Calculated properties

AuTa$_3$ (Fm$\bar{3}$m, #225) by GGA-PBE => cell volume (16 atoms) 287.0 Å³, volume per atom 17.94 Å³